DFT-PBEsol gives a Br_I center (site 1 of 2) in rhombohedral YRb2CsI6 in R3 (1 of 18 replaced) a substitution energy of -0.55 eV.